Compound  Symmetry  System  Method  Result
MoCoGaC  P-3m1  -  AM05  DOS within ~0.2 eV of EF 0.428 states/eV per atom
LaRuPdSi2(100) surface  I-4m2  film 12.3 angstroms in thickness  GGA-PBEsol  DOS within ~0.2 eV of EF 0.525 states/eV per atom
Ti3WC2As2  P3m1  -  r²SCAN  DOS within ~0.2 eV of EF 0.218 states/eV per atom
WHf2S5Te  P3m1  -  r2SCAN+D3(BJ)+SOC  DOS within ~0.2 eV of EF 0.397 states/eV per atom
HfIr5Al4  P4/mmm  +2.25% [001] uniaxial strain, lateral dimensions fixed  mBEEF  DOS within ~0.2 eV of EF 0.189 states/eV per atom; strain energy Es 8.335 meV atom⁻¹; stress along the uniaxial loading direction (positive for tension) 8.539 GPa
Sc2SbTe  R-3m  -  AM05  DOS within ~0.2 eV of EF 0.508 states/eV per atom; avg. Fermi velocity vF 4.999 10⁵ m/s
Zr2CSb  R-3m  -  LDA  DOS within ~0.2 eV of EF 0.570 states/eV per atom; avg. Fermi velocity vF 5.174 10⁵ m/s
InSn2Sb  R3m  -  r2SCAN+SOC  DOS within ~0.2 eV of EF 0.506 states/eV per atom; avg. Fermi velocity vF 9.078 10⁵ m/s